Computed values

According to PET-MAD, TlVWO6 (Ima2) (temperature: 1200) has a linear thermal expansivity α averaged over 300–1200 K in MD with a foundation potential of 5.9 ×10⁻⁶ K⁻¹.